{"formula": "Cs2InSb", "sg": "P21/m", "case": "+1% uniaxial strain along [010], other dimensions held", "xc": "RS-DDH", "computed smallest direct gap [eV]": 0.956}
{"formula": "AgF3", "sg": "#62", "case": "calculated at 300 K", "xc": "r2SCAN", "frequency below which heat is carried (50%) [cm-1]": 76, "frequency below which heat is carried (90%) [cm-1]": 447}
{"formula": "Ba4Cu2O7", "sg": "#14", "xc": "r2SCAN", "formation energy [eV per atom]": -2.12}
{"formula": "C32H20Cl4F6N4NiS2", "sg": "P-1", "xc": "r2SCAN+rVV10", "formation energy [eV per atom]": -0.14}
{"formula": "Pt3In", "sg": "C2/m", "case": "neutral H interstitial, 32-atom cell", "xc": "BLYP", "density of states within about 0.4 eV of the Fermi level [states/eV per atom]": 0.567}
{"formula": "Tl2PtTe3O12", "sg": "#166", "xc": "r2SCAN", "electron mass (in the ab plane) [m_e]": 0.95, "electron mass (along c) [m_e]": 1.9}
{"formula": "BaLaCuTeSeS", "sg": "Pnma", "xc": "HSE06", "computed least direct gap [eV]": 1.56, "computed band gap with spin-orbit coupling [eV]": 1.48, "computed least direct gap with spin-orbit coupling [eV]": 1.48}
{"formula": "KZnAs", "sg": "P63/mmc", "xc": "HSE06 with spin–orbit coupling", "undoped conductivity over relaxation time (a, 600 K) [×10¹⁸ per Ω m s]": 5.3e-05, "undoped conductivity over relaxation time (a, 900 K) [×10¹⁸ per Ω m s]": 0.0043, "undoped conductivity over relaxation time (c, 600 K) [×10¹⁸ per Ω m s]": 1.4e-05, "undoped conductivity over relaxation time (c, 900 K) [×10¹⁸ per Ω m s]": 0.0012}
{"formula": "Ag3IrF7", "sg": "Cm", "xc": "r2SCAN", "electrons per atom (filled shells, Ag 4d)": 9.9, "band centre from the valence band top (filled shells, Ag 4d) [eV]": -1.68, "electrons per atom (filled shells, Ir 5d)": 6.5, "band centre from the valence band top (filled shells, Ir 5d) [eV]": -3.32, "electrons per atom (filled shells, F 2p)": 5.6, "band centre from the valence band top (filled shells, F 2p) [eV]": -4.82}
{"formula": "MgNiSn", "sg": "#62", "xc": "r2SCAN", "absorption of a small sphere in water (400 to 700 nm) [μm²/μm³]": 19, "absorption of a small sphere in water (700 to 1350 nm) [μm²/μm³]": 6.6}
{"formula": "RaBiPtO6", "sg": "#149", "xc": "HSE06", "computed least direct gap [eV]": 1.35}
{"formula": "KTbS2", "sg": "#166", "case": "S self-interstitial, in the growth limit that most favours this defect", "xc": "r2SCAN+rVV10 with HSE06 band edges", "remark": "further charges may be stable", "formation energy with Fermi level in mid gap [eV]": 1.48}
{"formula": "CePrBr5", "sg": "#11", "xc": "r2SCAN+rVV10", "remark": "4f levels left out", "energy above hull [meV/atom]": 1, "density [g/cm³]": 5.16, "net moment without the 4f moments of Pr [μB per formula unit]": 2}
{"formula": "Rb2In3", "sg": "#139", "case": "(110) surface plane, outermost layer half a layer of Rb, subsurface In, from the bulk band edges", "xc": "r2SCAN", "surface electron affinity [eV]": 2.28}
{"formula": "Ba2MgCdZn2Se6", "sg": "#12", "case": "+1.6% biaxial strain in (010), no Poisson relaxation", "xc": "mBJ", "computed smallest direct gap [eV]": 2.909}
{"formula": "VFe2Rh", "sg": "#123", "xc": "r2SCAN", "permittivity at 633 nm (ε1)": 8.3, "permittivity at 633 nm (ε2)": 46}
{"formula": "ZrPdAuGa", "sg": "#216", "xc": "r2SCAN", "absorption of a small sphere in water (400 to 700 nm) [μm²/μm³]": 17, "absorption of a small sphere in water (700 to 1350 nm) [μm²/μm³]": 5.2}
{"formula": "Sc6RhAl5", "sg": "Cmmm", "xc": "r2SCAN", "nearest neighbours (Sc–Rh) [Å]": 2.83, "nearest neighbours (Sc–Al) [Å]": 2.87}
{"formula": "Ag24As7PS32", "sg": "#8", "xc": "r2SCANh", "net magnetic moment [μB per atom]": 0.00}
{"formula": "In15B2As15S62F2", "sg": "P1", "xc": "r2SCAN+rVV10", "volume [Å³ per atom]": 24.6}
{"formula": "SbI3Cl8", "sg": "#2", "xc": "r2SCAN+rVV10 shifted to the HSE06 gap", "refractive index at 589 nm (at 30° from b)": 1.87, "refractive index at 589 nm (at 22° from c)": 2.49, "refractive index at 589 nm (at 40° from a)": 2.65}
{"formula": "ZnNi2O4", "sg": "#88", "case": "(001) surface plane, outermost layer 2 O, subsurface 2 Ni", "xc": "r2SCAN", "work function [eV]": 6.12}
{"formula": "Ca2Ni7P4", "sg": "Pmn21", "xc": "PBEsol", "electron phonon coupling lambda": 0.31, "three lowest branches share of lambda [%]": 10, "superconducting temperature [K]": 0.00, "superconducting temperature anisotropic [K]": 0.00, "Sommerfeld coefficient with phonon enhancement [mJ/(K² mol of formula units)]": 23, "states of both spins at Fermi level [per eV per atom]": 0.57}
{"formula": "lisiguangite (BiCuPtS3)", "case": "Mg substitutional on Cu, in the growth limit that most favours this defect", "xc": "r2SCAN with HSE06 band edges", "remark": "further charges may be stable", "formation energy with Fermi level at valence band top (charge +1) [eV]": -0.16, "formation energy with Fermi level at valence band top (charge 0) [eV]": 1.11}